DFT results

AgInSeTe (space group Cc) | MACE-MPA-0+D3(BJ) (machine-learned potential) | cell volume per atom: 30.5 Å^3/atom
monoclinic Cu2Mg10Zn13Te24 (space group No. 6) | r2SCAN | cell volume per atom: 29.8 Å^3/atom
Pb2Cd2S3Te (space group Pm), +3% uniaxial strain along [010] | HSE06 | cell volume per atom: 30.9 Å^3/atom
C24H15F6O8BiS8 (space group P-1) | HSE06+D3 | cell volume per atom: 11.6 Å^3/atom
tetragonal MgAl2SiAs4 (space group No. 82) | r2SCAN+rVV10 | cell volume per atom: 22.9 Å^3/atom
Mg2Cr3O8 (space group P-1) | r2SCAN+U | cell volume per atom: 10.3 Å^3/atom
monoclinic Ho4MgS7 (space group No. 12) | r2SCAN+rVV10 | cell volume per atom: 21.7 Å^3/atom
tetragonal CaHf2Ir2 (space group No. 139) | PET-OMat-S (machine-learned potential) | cell volume per atom: 22.3 Å^3/atom